Compound & Space group & Case & expt. & Theory & Remark & Result \\
\hline
Ba$_2$Mn$_2$O$_5$ (barium manganese oxide) & Imma & - & - & HSE06 & - & computed E$_{gap}$ 0.00 eV \\
Ag$_2$MgSiS$_4$ & I$\bar{4}$ & - & - & r2SCAN & - & centre wavenumber of the strongest Raman band 396 1/cm; percentage contribution of the strongest mode to the total integrated Raman intensity 24; absolute Raman scattering efficiency of the strongest line 400 ×10⁻⁹ per cm per sr; Raman efficiency summed over all modes 1700 ×10⁻⁹ per cm per sr; ⟨ε$_∞$⟩ 5.24 \\
ZnO & F-43m & - & ZnO (hexagonal): refractive index = 2.01 (powder, pigment); ZnO (wurtzite, P63mc): electronic permittivity = 3.75; ZnO (zincite, P63mc): size of the birefringence = 0.016 (at 589 nm, uniaxial positive) & r2SCAN & - & optical dielectric constant 4.51; ionic permittivity 4.75; refractive index 2.12; birefringence magnitude 0.000; normal-incidence reflectivity from ε$_∞$ 0.129; electronic dipole polarizability 3.04 Å³ per formula unit \\
CaC2-type YC$_2$ & - & - & - & r2SCAN & - & superconducting transition temperature for μ* = 0.10 4.8 K; superconducting transition temperature for μ* = 0.16 1.9 K \\
Cs$_2$LiVS$_4$ (cesium lithium vanadium sulfide) & Fddd & - & - & r2SCAN+rVV10 & - & enthalpy of formation -1.40 eV atom⁻¹ \\
Ag$_2$RuO$_2$F$_4$ & C2/m & - & - & r2SCAN+rVV10 & - & C$_{46}$ 0.7 GPa \\
Sn$_2$Sb (tin antimonide) & P$\bar{3}$m1 & - & - & phonons alone in r2SCAN, at 300 K & - & electron λ$_{mfp}$ (300 K, r2SCAN) 6.7 nm \\
Na$_2$Cu$_2$SnTe$_4$ (sodium copper tin telluride) & C2/m & - & - & r2SCAN & without LO-TO splitting & highest phonon wavenumber at q = 0 (without LO–TO splitting) 181 1/cm \\
FeIF$_3$ & P2$_1$/c & - & - & r2SCAN+U & - & V$_{zz}$ at the Fe nucleus -1.24 ×10²¹ V/m²; asymmetry parameter η of the Fe EFG tensor 0.77; V$_{zz}$ at the I nucleus 134 ×10²¹ V/m²; asymmetry parameter η of the I EFG tensor 0.30; magnitude of C$_Q$(I) 2227 MHz; max. NQR freq. (I) 656 MHz \\
ZnCo$_2$O$_4$ (zinc cobalt oxide) & Fd$\bar{3}$m & - & - & BLYP & the highest polar mode's & TO phonon frequency at Γ 594 1/cm \\
β-Al$_{0.5}$In$_{0.25}$Ga$_{1.25}$O$_3$/β-(Al$_{0.125}$Ga$_{0.875}$)$_2$O$_3$ heterojunction on β-In$_{0.25}$Ga$_{1.75}$O$_3$(001) & - & - & - & a dielectric-dependent hybrid + spin-orbit coupling & - & ΔE$_c$ (β-(Al0.125Ga0.875)2O3 relative to β-Al0.5In0.25Ga1.25O3) -0.054 eV; computed bandgap of β-Al$_{0.5}$In$_{0.25}$Ga$_{1.25}$O$_3$ 4.977 eV; computed bandgap of β-(Al0.125Ga0.875)2O3 4.956 eV \\
Pt$_5$S$_4$Se$_3$Te$_3$ & P1 & neutral antisite S on the Se sublattice (SSe) (site 3 of 3), 30-atom cell & - & r2SCAN+D3(BJ) & - & N(E) within ~0.4 eV of E$_F$ 0.225 states/eV per atom \\